Computed values

bismuth telluroiodide (BiTeI) (P3m1, No. 156), nanosheet, 1 monolayer | PBE+D4 | cleavage energy: 0.30 J/m2
alpha-SnO (P4/nmm), sheet, 3 layers | DFT-LDA | cleavage energy: 0.57 J/m2
Si<sub>2</sub>CO<sub>2</sub> (I-4m2, No. 119), nanosheet, 1 monolayer | PBE+D3(BJ) | cleavage energy: 0.37 J/m2
HfSTe (P3m1, No. 156), nanosheet, 1 monolayer | PBE+D3(BJ) | cleavage energy: 0.43 J/m2
BiGeSbTe4 (#160), 2D slab, 1 layer | r2SCAN+rVV10 | cleavage energy: 0.34 J/m2
Sb2SeTe2 (R3m), sheet, 3 layers | PBE+D3(BJ) | cleavage energy: 0.52 J/m2
silver nitrite (AgNO<sub>2</sub>) (Imm2, No. 44), nanosheet, 3 monolayers | DFT-LDA | cleavage energy: 0.47 J/m2
ZrSn3S8 (C2/m), sheet, 1 layer | SevenNet-l3i5+D3(BJ) (machine-learned potential) | cleavage energy: 0.35 J/m2
ZnSiCS (R3m, No. 160), nanosheet, 2 monolayers | PBE+D3(BJ) | cleavage energy: 0.52 J/m2
TiMoS4 (Pm), sheet, 1 layer | DFT-LDA | cleavage energy: 0.42 J/m2
HfSnS<sub>2</sub>Se<sub>2</sub> (Pm, No. 6), nanosheet, 3 monolayers | SevenNet-0+D3(BJ) (machine-learned potential) | cleavage energy: 0.36 J/m2
Ti<sub>2</sub>CTe<sub>2</sub> (I4/mmm, No. 139), nanosheet, 1 monolayer | r2SCAN+rVV10 | cleavage energy: 0.37 J/m2
brucite (MgH<sub>2</sub>O<sub>2</sub>), nanosheet, 1 monolayer | MACE-MPA-0+D3(BJ) (machine-learned potential) | cleavage energy: 0.49 J/m2
WMoSe<sub>4</sub> (Pmmn, No. 59), nanosheet, 1 monolayer | PBE+D3(BJ) | cleavage energy: 0.57 J/m2
MoTeSe (C2/m, No. 12), nanosheet, 1 monolayer | PET-MAD-S 1.6+D3(BJ) (machine-learned potential) | cleavage energy: 0.43 J/m2
NbSTe (R3m, No. 160), nanosheet, 2 monolayers | PBE+D3(BJ) | cleavage energy: 0.68 J/m2
6H-cadmium iodide (P-3m1, No. 164), nanosheet, 4 monolayers | PBE+D3(BJ) | cleavage energy: 0.23 J/m2
tetradymite-type Bi2SeTe2 (R-3m), sheet, 3 layers | PBE+D3(BJ) | cleavage energy: 0.44 J/m2
HfSSe (P21/m), sheet, 2 layers | PBE+D3(BJ) | cleavage energy: 0.41 J/m2
β-gallium(II) sulfide, nanosheet, 2 monolayers | PBE+D3(BJ) | cleavage energy: 0.30 J/m2
LiGaCl4 (C2/m), sheet, 1 layer | PET-OMAD-S+D3(BJ) (machine-learned potential) | cleavage energy: 0.27 J/m2
gamma-gallium selenide, nanosheet, 3 monolayers | PBEsol+D3(BJ) | cleavage energy: 0.49 J/m2
r-boron nitride (R3m, No. 160), nanosheet, 2 monolayers | rev-vdW-DF2 | cleavage energy: 0.38 J/m2
3R-WS2 (R3m), sheet, 2 layers | PBE+D3(BJ) | cleavage energy: 0.57 J/m2